First-principles data

Calculations on SrYMg4Pt2 in Amm2, orthorhombic (+2% uniaxial strain along [100], other dimensions held) with r²SCAN yield a mean nearest-neighbour (NN) spacing of 2.831 Å, a shortest bond length from Y to its first coordination sphere of 2.992 Å and a distance from Y to its farthest first-shell neighbor of 3.510 Å. With r²SCAN, we obtain for Ti3Ru4Sn in Pmmm, orthorhombic a bulk resistivity times mean free path along the axis where the product is largest of 86.1 ×10⁻¹⁶ Ω m². With r²SCAN, we obtain for AlBO3 in C2/m, monoclinic a modulus of rigidity of 188 GPa and a Young's modulus of elasticity of 452 GPa. Calculations on Pb substituting for Sb in CoZnSb in F-43m (1 in 8) with PET-MAD-S 1.6 (machine-learned potential) yield a substitutional energy of 1.01 eV. With r²SCAN, we obtain for ordered YIn0.5Al0.5 in Amm2, orthorhombic a n(Y 4d) per atom summed over filled states of 1.9, a band center ε_4d − E_F of occupied Y states of -1.39 eV, a n(In 5s) per atom summed over filled states of 1.1, a band center ε_5s − E_F of occupied In states of -5.75 eV, a n(In 5p) per atom summed over filled states of 2.5 and a band center ε_5p − E_F of occupied In states of -1.82 eV. With r²SCAN, we obtain for TaW5 in Cmmm, orthorhombic a ⟨q_Bader⟩(Ta) of 0.81 e and a ⟨q_Bader⟩(W) of -0.16 e. With PET-OMat-S (machine-learned potential), we obtain for CrTa4NbC6 in P2/m, monoclinic an arithmetic mean of the Voigt and Reuss shear moduli of 162.0 GPa, a modulus of elasticity (Hill average) of 409.6 GPa, a Poisson's ratio (Voigt–Reuss–Hill average) of 0.264, a polycrystalline longitudinal sound velocity of 6.525 km/s, a polycrystalline transverse sound velocity of 3.693 km/s and a θ_D^el of 550.5 K. Calculations on AgCuVO4 in Pnma, orthorhombic with r²SCAN yield a bulk modulus B_0 of 97 GPa. With r²SCAN, we obtain for Mg4NiPt2 in R-3m, rhombohedral a λ at the reflectance dip of 550 nm and a reflectance at the local minimum of the reflection spectrum of 55 %. With r2SCAN+rVV10, we obtain for AlGeSbO6 in P4_2nm, tetragonal an effective mass of electrons of 0.33 m_0. With r²SCAN, we obtain for Fe2RuGa in P4/mmm, tetragonal an interband contribution to ε_2 at 3 eV of 14 and an interband contribution to ε_2 at 5 eV of 7.2. Calculations on ZrNi in Pnma, orthorhombic with r²SCAN yield an average interband ε₂ between 800 and 2500 nm of 42. Calculations on Sc2RhIr in P4/mmm, tetragonal with r²SCAN yield a reflectivity (450 nm) of 31 %, a reflectivity (550 nm) of 51 %, a reflectivity (633 nm) of 64 % and a reflectivity (650 nm) of 65 %. With r2SCAN with HSE06 band edges, we obtain for a Cl-on-F substitution (Cl_F) in alpha-CaF2 a (+2/+1) double donor level above the valence band of 1.56 eV, a (+2/+1) double donor level below the conduction band of 7.89 eV, a (+1/0) donor level above the valence band of 1.66 eV and a (+1/0) donor level below the conduction band of 7.79 eV. Calculations on Tl3ErSb2S6 in C2/m, monoclinic with r2SCAN+rVV10 (remark: 4f levels left out) yield a distance to the convex hull of 26 meV atom⁻¹, a theoretical density of 6.63 g/cc and an E_form (SOC) of -0.799 eV/atom. With CHGNet 0.3.0 (machine-learned potential), we obtain for Hf3CO2 in Immm, orthorhombic (-1% biaxial strain in the (001) plane) a softest optical mode frequency at q = 0 (negative if unstable) of 64.50 cm⁻¹.